According to r2SCAN+rVV10, Tl2InSnBr5 in Cmc21 has an energy above hull (E<sub>hull</sub>) of 90 meV per atom, a cohesive energy E<sub>c</sub> of 2.83 eV atom⁻¹, a calculated density of 5.44 g/cc and a formation energy E<sub>f</sub> calculated with spin–orbit coupling (SOC) of -0.756 eV atom⁻¹.
At the r²SCAN level, MoZnSn<sub>4</sub> in I4/mcm shows a calculated fundamental gap including spin–orbit effects of 0.00 eV.
At the PET-OMat-S (machine-learned potential) level, Al<sub>4</sub>P<sub>3</sub>Sb in Amm2 (+1% uniaxial strain along [100]) shows an average volume per atom of 23.1 Å3/atom.
According to r²SCAN, Ba<sub>2</sub>ErRuO<sub>6</sub> in Fm-3m has a centroid of the Ba-projected phonon DOS of 99 1/cm, a centroid of the Er-projected phonon DOS of 150 1/cm, a centroid of the Ru-projected phonon DOS of 272 1/cm and a centroid of the O-projected phonon DOS of 383 1/cm.
At the r²SCAN level, Ba<sub>2</sub>GaO<sub>3</sub>Br in P4/nmm (at 9 GPa) shows an average volume per atom of 16.8 Å3/atom.
At the r²SCAN level, Sc5Bi3 in P63/mcm shows a calculated band gap of 0.00 eV.
According to r²SCAN, PtCu<sub>2</sub>Zn<sub>4</sub> in I4/mmm has an elastic modulus c<sub>11</sub> of 199 GPa, an elastic modulus c<sub>12</sub> of 79.0 GPa, an elastic modulus c<sub>13</sub> of 115 GPa, an elastic modulus c<sub>33</sub> of 162 GPa, an elastic modulus c<sub>44</sub> of 80.8 GPa and an elastic modulus c<sub>66</sub> of 37.9 GPa.
At the r2SCAN+rVV10 level, AuIn<sub>5</sub>Te<sub>8</sub> in C2 (at 600 K) shows a κ<sub>lat</sub> of 0.43 W/(m K), a lattice thermal conductivity κ<sub>l</sub> in the absence of isotopic disorder of 0.44 W/(m K), a phonon thermal conductivity for a grain size of 100 nm of 0.37 W/(m K), a phononic thermal diffusivity of 0.37 mm²/s, an isochoric heat capacity Cv of 1.19 MJ/(m³ K) and a heat-capacity-weighted anharmonic linewidth (% of frequency) of 6.1.
At the r²SCAN level, LiIr2Al4 in R-3m shows a calculated density of 7.96 g/cc, a ΔE vs. competing phases of 13 meV per atom and a total density of states (TDOS) at E<sub>F</sub> of 0.41 per eV per atom.
According to r2SCAN+SOC, YZr<sub>2</sub>N<sub>3</sub>(10-10) surface in P-3m1 (14.2 Å film) has a work function of 3.93 eV.
At the r²SCAN level, EuAuIn<sub>2</sub>(010) surface in Cmcm (Eu termination above 2 In) shows a local moment on the europium atoms nearest the surface of 6.91 μB.
At the r2SCAN+rVV10 level, amorphous Nb<sub>0.67</sub>Ti<sub>0.2</sub>Pb<sub>0.13</sub>O<sub>x</sub> (remark: a learned potential made the glass) shows a mass density (ρ) of 4.74 g/cc.